Task: estimate the r²SCAN result for Ag₂Te (space group P2₁2₁2₁, orthorhombic).
Answer: cell volume V (Z = 4) 279.3 Å³

Q: What does HSE06 give for Y5Si3 (space group P63/mcm)?
A: The volume of the unit cell is 393.0 Å³ and the number of formula units Z is 2.

Task: estimate the PBEsol result for SrLaAg₂Si₂ (space group Pmma, orthorhombic).
Answer: unit cell volume 281.6 Å³ and number of atoms in the cell 12

Q: What does r2SCAN+rVV10 give for Ra₃SrPo₄ (space group Cmmm, orthorhombic)?
A: The volume of the unit cell is 753.4 Å³ and the number of atoms in the cell is 16.

Q: What does PBEsol+D3(BJ) give for Mg₂Zn₂SSe₃ (space group Pmm2, orthorhombic)?
A: The unit cell volume is 186.3 Å³ and the number of atoms in the cell is 8.

Q: What does PBEsol give for W₂RuCu (space group P4/mmm, tetragonal)?
A: The conventional cell volume is 56.12 Å³ and the number of formula units Z is 1.

Q: What does PET-OMat-S (machine-learned potential) give for CrB-type YbSi (space group Cmcm)?
A: The conventional cell volume (8 atoms) is 164.7 Å³ and the volume per atom is 20.59 Å³.

Task: estimate the EAM (force field) result for Zr₃Cu (space group Pm-3m, cubic).
Answer: unit cell volume 80.11 Å³ and number of formula units Z 1

Q: What does PBEsol give for YRhPO (space group P4/nmm, tetragonal)?
A: The cell volume is 120.8 Å³ and the number of atoms in the cell is 8.

Q: What does r²SCAN give for Pa3ZrN4 (space group Cmmm)?
A: The unit cell volume is 228.8 Å³ and the number of atoms in the cell is 16.

Q: What does SevenNet-0+D3(BJ) (machine-learned potential) give for AlGaSnI₆ (space group R3, rhombohedral)?
A: The unit cell volume (hexagonal axes, 27 atoms) is 1077 Å³ and the volume per atom is 39.89 Å³.

Task: estimate the r²SCAN result for MgPd₁₄Al (space group P4/mmm, tetragonal).
Answer: volume of the unit cell 237.6 Å³ and number of atoms in the cell 16

Q: What does r2SCAN+rVV10 give for Tl₂BiClF₄ (space group P4/mmm, tetragonal)?
A: The cell volume (8 atoms) is 157.8 Å³.

Q: What does MACE-MPA-0 (machine-learned potential) give for NbCrCSi (space group Pmm2, orthorhombic)?
A: The unit cell volume (4 atoms) is 48.75 Å³ and the volume per atom is 12.19 Å³.

Q: What does r2SCAN+SOC give for TaW₂NbP₄ (space group P-6m2, hexagonal)?
A: The cell volume V is 120.9 Å³ and the number of formula units Z is 1.

Q: What does PBEsol give for HfNbO₄ (space group I4₁md, tetragonal)?
A: The cell volume V (Z = 4) is 290.5 Å³.

Q: What does HSE06 give for Lu₃ScS₄F₄ (space group I4mm, tetragonal)?
A: The unit cell volume (24 atoms) is 361.0 Å³.

Q: What does r2SCAN+D3(BJ) give for Zr₂Mo₂CN (space group P2/m, monoclinic)?
A: The cell volume is 84.48 Å³ and the number of atoms in the cell is 6.

Q: What does PBEsol give for Sr₃V₂O₈ (space group C2, monoclinic)?
A: The cell volume V (26 atoms) is 360.0 Å³.

Q: What does LDA give for MgHg5SeTe5 (space group P3m1)?
A: The volume of the conventional unit cell is 387.4 Å³ and the number of formula units Z is 1.

Task: estimate the r²SCAN result for Y₂Pd₃ZnAl₄ (space group P-4m2, tetragonal).
Answer: conventional cell volume 184.2 Å³ and number of atoms in the cell 10

Task: estimate the r²SCAN result for Cu₂AgIn₂Sn (space group P-4m2, tetragonal).
Answer: volume of the conventional unit cell 120.1 Å³ and number of formula units Z 1

Q: What does HSE06 give for Nb₃Pb (space group Cmcm, orthorhombic)?
A: The volume of the unit cell (Z = 4) is 307.2 Å³.

Task: estimate the r²SCAN result for In2TeS4 (space group I4/m).
Answer: cell volume 374.4 Å³ and number of atoms in the cell 14

Q: What does PBEsol give for SnGe (space group F-43m)?
A: The volume of the unit cell (8 atoms) is 228.4 Å³.

Task: estimate the r²SCAN result for Li3CaAgSeI4 (space group P3m1).
Answer: unit cell volume (Z = 1) 317.3 Å³ and volume per atom 31.73 Å³

Q: What does PBE give for NaHF₂ (space group I4/mcm, tetragonal)?
A: The cell volume is 165.6 Å³, the number of formula units Z is 4 and the volume per atom is 10.35 Å³.

Q: What does HISS give for MgHf₂Pd₃ (space group P4/mmm, tetragonal)?
A: The volume of the unit cell (Z = 1) is 106.7 Å³ and the volume per atom is 17.78 Å³.

Task: estimate the PBEsol result for GaAl₃P₂Sb₂ (space group Cm, monoclinic).
Answer: unit cell volume (16 atoms) 388.9 Å³

Q: What does r²SCAN give for Cd₂MgZn₃Te₆ (space group P1, triclinic)?
A: The cell volume V (Z = 1) is 378.3 Å³ and the volume per atom is 31.53 Å³.

Task: estimate the PBE+U result for Cd2BiVO6 (space group Cmc21).
Answer: cell volume V 588.4 Å³, number of formula units Z 4 and volume per atom 14.71 Å³

Task: estimate the PBEsol result for Lu₃InN₄ (space group I4/mmm, tetragonal).
Answer: volume of the unit cell (Z = 2) 207.9 Å³